Computed values

At the EAM (force field) level, Co2Ni2Cu3 (R-3m) shows a unit cell volume (hexagonal axes, 21 atoms) of 238.5 Å³ and a volume per atom of 11.36 Å³.
According to HSE06, lithium disulfide (I4/mmm) has a unit cell volume of 165.6 Å³ and a number of atoms in the cell of 8.
According to PBE, NaCs3Te (Cmc21) has a unit cell volume of 1362 Å³, a number of formula units Z of 4 and a volume per atom of 68.11 Å³.
According to r²SCAN, Rh7La3P2 (Cmmm) has a unit cell volume of 432.7 Å³, a number of atoms in the cell of 24 and a volume per atom of 18.03 Å³.
At the r²SCAN level, SrAlGeO3(BO3) (P-3) shows a unit cell volume of 229.2 Å³ and a number of formula units Z of 2.
At the r²SCAN level, Zr4GeC2As (P-6m2) shows a unit cell volume (8 atoms) of 132.3 Å³.
At the r²SCAN level, Pd6LaCa5 (Cmmm) shows a unit cell volume of 531.8 Å³ and a number of formula units Z of 2.
At the HSE06+D3 level, lithium aluminum telluride (Pna21) shows a unit cell volume of 449.0 Å³ and a number of formula units Z of 4.